Calculated properties

- junction between BiScxIn1−xO3 (x = 0.5) and Ca0.5Pb0.5Hf0.75Ti0.25O3, (001) orientation, at the in-plane lattice constant of BiSc0.5In0.5O3: a dielectric-dependent hybrid + SOC Ev(BiSc0.5In0.5O3) - Ev(Ca0.5Pb0.5Hf0.75Ti0.25O3) -0.262 eV, calculated bandgap of BiSc0.5In0.5O3 3.549 eV, calculated bandgap of Ca0.5Pb0.5Hf0.75Ti0.25O3 3.345 eV
- PbZrO3/BaHf0.75Sn0.25O3 on BaHf0.75Sn0.25O3(001): a dielectric-dependent hybrid + SOC Ev(PbZrO3) - Ev(BaHf0.75Sn0.25O3) 1.07 eV, calculated bandgap of PbZrO3 3.25 eV, calculated bandgap of BaHf0.75Sn0.25O3 5.99 eV
- Zn0.8125Mg0.1875S0.1875Se0.8125/GaAs on Ge(110): HSE06 + SOC Ev(Zn0.8125Mg0.1875S0.1875Se0.8125) - Ev(GaAs) -1.214 eV, calculated bandgap of Zn0.8125Mg0.1875S0.1875Se0.8125 2.609 eV, calculated bandgap of GaAs 1.306 eV
- KNbO3/BiInO3 on BiInO3(001): a dielectric-dependent hybrid + SOC Ev(KNbO3) - Ev(BiInO3) -0.223 eV, calculated bandgap of KNbO3 2.703 eV, calculated bandgap of BiInO3 3.432 eV
- junction between InP and Hg0.4375Zn0.5Mg0.0625Se, (110) orientation, at the in-plane lattice constant of InP: HSE06 + SOC Ev(InP) - Ev(Hg0.4375Zn0.5Mg0.0625Se) 0.147 eV, calculated bandgap of InP 1.384 eV, calculated bandgap of Hg0.4375Zn0.5Mg0.0625Se 1.046 eV
- Zn0.125Mg0.875S0.5Se0.5/GaAs on GaAs(110): HSE06 + SOC Ev(Zn0.125Mg0.875S0.5Se0.5) - Ev(GaAs) -1.947 eV, calculated bandgap of Zn0.125Mg0.875S0.5Se0.5 3.655 eV, calculated bandgap of GaAs 1.304 eV
- junction between Ge and CdxMg1−xS (x = 0.1875), (110) orientation, at the in-plane lattice constant of Ge: HSE06 + SOC Ev(Ge) - Ev(Cd0.1875Mg0.8125S) 2.79 eV, calculated bandgap of Ge 0.716 eV, calculated bandgap of Cd0.1875Mg0.8125S 3.82 eV
- junction between β-(InxGa1−x)2O3 (x = 0.125) and β-(AlxGa1−x)2O3 (x = 0.625), (010) orientation, at the in-plane lattice constant of β-Ga2O3: a dielectric-dependent hybrid + SOC (remark: this method failed a lab check: barrier for holes) Ev(β-In0.25Ga1.75O3) - Ev(β-Al1.25Ga0.75O3) 0.032 eV
- junction between InxGa1−xSb (x = 0.4375) and MgTe, (110) orientation, at the in-plane lattice constant of CdSe0.25Te0.75: HSE06 + SOC (remark: a layer has next to no gap) Ev(In0.4375Ga0.5625Sb) - Ev(MgTe) 1.635 eV, calculated bandgap of In0.4375Ga0.5625Sb -0.078 eV, calculated bandgap of MgTe 3.019 eV
- GaAs/In0.3125Al0.5Ga0.1875P on GaAs(001): HSE06 + SOC Ev(GaAs) - Ev(In0.3125Al0.5Ga0.1875P) 0.696 eV, calculated bandgap of GaAs 1.304 eV, calculated bandgap of In0.3125Al0.5Ga0.1875P 2.069 eV
- junction between β-(InxGa1−x)2O3 (x = 0.125) and β-Ga2O3, (010) orientation, at the in-plane lattice constant of β-Al0.75In0.5Ga0.75O3: a dielectric-dependent hybrid + SOC (remark: this method failed a lab check: barrier for holes) Ev(β-In0.25Ga1.75O3) - Ev(β-Ga2O3) -0.0605 eV
- junction between β-(AlxGa1−x)2O3 (x = 0.75) and β-Al0.5In0.25Ga1.25O3, (010) orientation, at the in-plane lattice constant of β-Al0.5Ga1.5O3: a dielectric-dependent hybrid + SOC (remark: this method failed a lab check: barrier for holes) Ev(β-Al1.5Ga0.5O3) - Ev(β-Al0.5In0.25Ga1.25O3) -0.262 eV
- junction between β-Al0.25In0.25Ga1.5O3 and β-(AlxGa1−x)2O3 (x = 0.25), (010) orientation, at the in-plane lattice constant of β-Al0.5Ga1.5O3: a dielectric-dependent hybrid + SOC (remark: this method failed a lab check: barrier for holes) Ev(β-Al0.25In0.25Ga1.5O3) - Ev(β-Al0.5Ga1.5O3) 0.003 eV
- In0.4375Al0.5625P/AlAs on GaAs(001): HSE06 + SOC Ev(In0.4375Al0.5625P) - Ev(AlAs) -0.263 eV, calculated bandgap of In0.4375Al0.5625P 2.177 eV, calculated bandgap of AlAs 1.971 eV
- junction between NaSbO3 and AgTaO3, (001) orientation, at the in-plane lattice constant of CaTiO3: a dielectric-dependent hybrid + SOC Ev(NaSbO3) - Ev(AgTaO3) -1.87 eV, calculated bandgap of NaSbO3 3.93 eV, calculated bandgap of AgTaO3 2.93 eV
- GaAs/GaP0.8125Sb0.1875 on GaAs(001): HSE06 + SOC Ev(GaAs) - Ev(GaP0.8125Sb0.1875) -0.009 eV, calculated bandgap of GaAs 1.304 eV, calculated bandgap of GaP0.8125Sb0.1875 1.463 eV
- junction between SrHfxGe1−xO3 (x = 0.5) and SrSnO3, (001) orientation, at the in-plane lattice constant of SrHf0.5Ge0.5O3: a dielectric-dependent hybrid + SOC Ev(SrHf0.5Ge0.5O3) - Ev(SrSnO3) 0.358 eV, calculated bandgap of SrHf0.5Ge0.5O3 7.165 eV, calculated bandgap of SrSnO3 4.581 eV
- junction between Si0.65625Ge0.21875Sn0.125 and Ge, (001) orientation, at the in-plane lattice constant of Si0.65625Ge0.21875Sn0.125: HSE06 + SOC Ev(Si0.65625Ge0.21875Sn0.125) - Ev(Ge) -0.374 eV, calculated bandgap of Si0.65625Ge0.21875Sn0.125 0.797 eV, calculated bandgap of Ge 0.710 eV
- junction between Ba0.5Sr0.5Hf0.5Sn0.5O3 and Ba0.5Pb0.5Zr0.75Ge0.25O3, (001) orientation, at the in-plane lattice constant of Ba0.5Sr0.5Hf0.5Sn0.5O3: a dielectric-dependent hybrid + SOC Ev(Ba0.5Sr0.5Hf0.5Sn0.5O3) - Ev(Ba0.5Pb0.5Zr0.75Ge0.25O3) -0.875 eV, calculated bandgap of Ba0.5Sr0.5Hf0.5Sn0.5O3 6.613 eV, calculated bandgap of Ba0.5Pb0.5Zr0.75Ge0.25O3 4.505 eV
- junction between β-Al1.25In0.25Ga0.5O3 and β-AlGaO3, (001) orientation, at the in-plane lattice constant of β-Al1.25In0.25Ga0.5O3: a dielectric-dependent hybrid + SOC (remark: this method failed a lab check: barrier for holes) Ev(β-Al1.25In0.25Ga0.5O3) - Ev(β-AlGaO3) -0.077 eV